At the DFT-r2SCAN level, a-Co$_{73}$B$_{22}$Sc$_5$ (remark: a learned potential made the glass) shows a ρ of 7.80 g/cm3.
According to r2SCAN+rVV10, amorphous In3SbTe2 (remark: a learned potential made the glass) has a ρ of 6.22 g/cm3.
At the DFT-r2SCAN level, Ru$_8$Si$_3$Ge (space group Pm) shows a mass density of 10.11 g/cm3, an avg. NN distance r$_{NN}$ of 2.457 angstrom, a cell length a of 5.297 angstrom, a b-axis lattice constant of 4.032 angstrom, a c lattice constant of 7.428 angstrom and a conventional unit cell angle β of 90.16 degrees.
According to DFT-r2SCAN, ScRhSe (space group F-43m) has a mass density of 6.776 g/cm3, an avg. NN distance r$_{NN}$ of 2.623 angstrom, a cell length a of 6.058 angstrom and an average distance from the Se site to its 4 nearest neighbors of 2.623 angstrom.
According to DFT-r2SCAN, YPd3Ag2Hg (space group Cmmm) has a mass density of 11.04 g/cm3, an atomisation energy per atom of 3.70 eV atom⁻¹ and a DOS(E$_F$) of 0.193 per eV per atom.
At the DFT-r2SCAN level, PdSi9 (space group R-3m) (no spin) shows a mass density of 3.09 g/cm3, an atomisation energy per atom of 4.66 eV atom⁻¹ and a DOS(E$_F$) of 0.107 per eV per atom.
At the DFT-PBEsol level, LiHg$_2$TlTe$_4$ (space group I-42m) shows a mass density of 6.870 g/cm3, an avg. NN distance r$_{NN}$ of 2.762 angstrom, a cell length a of 6.469 angstrom, a c lattice constant of 12.97 angstrom and an average distance from the Te site to its 4 nearest neighbors of 2.805 angstrom.
At the r2SCAN+rVV10 level, amorphous Hf58La27Al15 oxide (remark: a learned potential made the glass) shows a ρ of 7.754 g/cm3, a Young's modulus of 126.892 GPa, a cation coordination number (mean) of 6.284, a mean bond length ⟨d⟩ of 2.198 angstrom and a ΔE$_f$ of -3.688 eV atom⁻¹.
In the lab, MoO3 (Pnma) shows a density of 4.7 g/cm³ (given as relative density). In the lab, MoO3 (rhombic, Pnma) shows a cohesive energy of 5.5367 eV per atom (0 K). At the DFT-r2SCAN level, MoO3 (space group P212121) shows a mass density of 4.37 g/cm3, a formation energy with respect to competing phases of -32 meV per atom and an atomisation energy per atom of 5.61 eV atom⁻¹.
According to DFT-r2SCAN, InTiWN2 (space group Amm2) has a mass density of 8.94 g/cm3, an atomisation energy per atom of 5.84 eV atom⁻¹ and a DOS(E$_F$) of 0.32 per eV per atom.
According to r2SCAN+U+rVV10, SnVO$_2$ (space group P-1) has a mass density of 5.47 g/cm3 and a formation energy with respect to competing phases of 94 meV per atom.
At the r2SCAN+U level, Sr$_3$NiO$_3$(O$_2$) (space group Pmm2) shows a mass density of 5.12 g/cm3 and a formation energy with respect to competing phases of 116 meV per atom.
At the r2SCAN+rVV10 level, non-crystalline HfO$_2$-Y$_2$O$_3$-Al$_2$O$_3$ (21.5 mol% Y$_2$O$_3$ and 17.4 mol% Al$_2$O$_3$, balance HfO$_2$) (remark: a learned potential made the glass) shows a ρ of 6.80 g/cm3.
At the r2SCAN+rVV10 level, Ag$_2$InAs (space group Pmm2) (spin polarization neglected) shows a mass density of 7.44 g/cm3, an atomisation energy per atom of 3.11 eV atom⁻¹ and a DOS(E$_F$) of 0.218 per eV per atom.